Computed values

Task: estimate the r2SCAN meta-GGA result for Sm3Ga5O12 (samarium gallium garnet) (space group No. 230).
Answer: formation enthalpy -2.79 eV per atom

Q: What does r2SCAN meta-GGA give for K2Pb3F8 (space group C2/m)?
A: The electron effective mass m_e* along the b direction is 0.64 m0, the conduction-band effective mass at 2° from [10−1] is 0.73 m0 and the effective mass of electrons at an angle of 24° to the normal of the ab plane is 0.90 m0.

Task: estimate the r2SCAN+rVV10 result for MgSb (space group Pbca).
Answer: bandgap pressure coefficient α_P 2.2 meV/GPa, calculated volumetric deformation potential of the energy gap -0.09 eV, calculated logarithmic volume derivative of the minimum direct bandgap -0.30 eV and inverse volume compressibility 41.6 GPa

Q: What does r2SCAN meta-GGA give for ZrTiZnAl (space group No. 99)?
A: The shortest Ti–Zn distance is 2.79 Å, the shortest Ti–Al distance is 2.84 Å and the shortest Zr–Zn distance is 2.93 Å.

Q: What does r2SCAN with HSE06 band edges give for the Sb_Te defect in YAlTeO6 (space group No. 163) (remark: further charges may be stable)?
A: The ZPL energy for electron capture by the 0 charge state is 4.07 eV, the relaxation energy for electron capture in charge state 0 is 1.31 eV, the ⟨ħω⟩ (e⁻ capture, initial q = 0) is 57 meV, the lower bound on the Huang–Rhys factor S for electron capture in charge state 0 is 23.1, the classical barrier for nonradiative electron capture in the 0 charge state is 1.45 eV and the PL peak position for radiative electron capture by the 0 charge state is 2.76 eV.

Task: estimate the r2SCAN meta-GGA result for AgGa4Bi (space group No. 12).
Answer: minimum Ga–Ga interatomic distance 2.55 Å, shortest Ag–Ga distance 2.62 Å and shortest Ga–Bi distance 2.83 Å

Q: What does r2SCAN meta-GGA give for MgTiPdIn (space group No. 99)?
A: The titanium 3d density of states at the Fermi energy per eV per titanium atom is 1.29, the palladium 4d density of states at the Fermi energy per eV per palladium atom is 0.29, the indium 5s density of states at the Fermi energy per eV per indium atom is 0.048 and the indium 5p density of states at the Fermi energy per eV per indium atom is 0.25.

Task: estimate the HSE06 hybrid DFT result for Cd2HgSe2Te (space group No. 8).
Answer: formation enthalpy -0.56 eV per atom

Q: What does r2SCAN+rVV10 give for Ra3NBr3 (space group No. 12)?
A: The nitrogen 2p occupation number per atom is 5.0, the occupied N 2p band center relative to the valence band maximum is -0.26 eV, the bromine 4p occupation number per atom is 5.8 and the occupied Br 4p band center relative to the valence band maximum is -3.86 eV.

Q: What does r2SCAN+U give for NaPbCrF6 (space group P-31c)?
A: The electron effective mass is 2.40 m0.

Task: estimate the r2SCAN+rVV10 result for C14H4N4O2S2 (space group No. 14).
Answer: shortest C–H distance 1.08 Å, shortest C–O distance 1.22 Å, shortest C–N distance 1.34 Å, minimum C–C interatomic distance 1.37 Å and shortest N–S distance 1.61 Å

Task: estimate the r2SCAN+U+rVV10 result for the (001) surface of NaMnVO4 (space group Pnma).
Answer: γ_surf 0.88 J/m^2

Task: estimate the r2SCAN+rVV10 result for KBa4Bi3O (space group No. 140).
Answer: DOS effective mass m_d* of the conduction band 4.8 m0, effective DOS N_c (T = 300 K) 2.6e+20 cm^-3, CB1–CB2 separation 0.00 eV, hole effective mass m_h* 3.1 m0, density of states effective mass of holes 3.5 m0 and effective density of states at the valence band edge at 300 K 1.6e+20 cm^-3

Q: What does r2SCAN+rVV10 give for C28H40O2 (space group No. 2)?
A: The average volume per atom is 8.3 A^3/atom.

Task: estimate the r2SCAN meta-GGA result for CrWO4 (space group No. 65).
Answer: highest magnetic moment on any atom 2.36 Bohr magnetons, magnetisation μ_0M 0.00 T and lowest energy among non-FM spin configurations, referenced to FM -40 meV per magnetic atom

Q: What does PBEsol+DMFT give for TaV2WTe8 (space group No. 44)?
A: The maximum PM-phase persistent d-shell moment is 0.887 Bohr magnetons, the max. d-shell μ_inst is 2.070 Bohr magnetons and the mass enhancement m*/m is 1.659.